Computed values

crystal  symmetry  functional  formation energy [eV per atom]
Ca$_5$MgCu  P4/mmm  r²SCAN  0.0
La$_4$SeBr$_5$  C2/m  r2SCAN+rVV10  -2.0
KCuS  Pnma  r2SCAN+rVV10  -0.8
HfTa$_3$N$_4$  Pm-3m  r²SCAN  -1.2
Re3Ag  Cmmm  r²SCAN  0.4
wurtzite-derived Zn$_2$PN$_3$  -  HSE06  -0.5
CaAl$_3$  P6$_3$/mmc  r²SCAN  -0.3
Cd$_{15}$PbGe$_8$Si$_8$P$_{32}$  P2  r2SCANh  -0.2